First-principles data

## TiNbO4 in I41md
r2SCAN+U results
shear modulus: 93 GPa
elastic modulus: 243 GPa

## ordered BaTe0.2Se0.8 in Immm
r2SCAN+rVV10 results
average on-site force constant of Ba: 66 N/m
average on-site force constant of Te: 70 N/m
average on-site force constant of Se: 55 N/m

## AgIn3Sb2Te2 in P-4m2, +3% biaxial strain in the (001) plane
DFT-PBEsol results
lowest zone-center optical phonon frequency (negative if imaginary): 28.96 cm⁻¹

## titanium rhenium boride (Ti2ReB2) in P4/mbm
DFT-r2SCAN results
B0: 263 GPa

## FeK2TeO6 in R-3m
r2SCAN+U results
E_f: -1.48 eV per atom

## junction between CdTe and CdMgTe (Cd fraction 0.5), (001) orientation, at the in-plane lattice constant of CdTe
HSE06+SOC results
conduction band offset ΔEc (positive if lower in the first layer): 0.468 eV
valence band offset ΔEv (positive if lower in the second layer): 0.315 eV
theoretical band gap of the first layer: 1.27 eV
theoretical band gap of the second layer: 2.05 eV

## RhAgIn2 intermetallic in P4/mmm
DFT-r2SCAN results
interband part of Im ε(ω) at a photon energy of 0.5 eV: 38
interband part of Im ε(ω) at a photon energy of 0.75 eV: 50
interband part of Im ε(ω) at a photon energy of 1 eV: 39
interband part of Im ε(ω) at a photon energy of 1.25 eV: 24
interband part of Im ε(ω) at a photon energy of 1.5 eV: 17
interband part of Im ε(ω) at a photon energy of 2 eV: 15

## K2CAs2 in I4/mmm
HSE06+BSE results
binding energy E_bind of the lowest momentum-direct exciton: 1.384 eV
E_opt (first bright exciton): 1.575 eV
threshold energy for strong absorption (10 per micrometer): 1.468 eV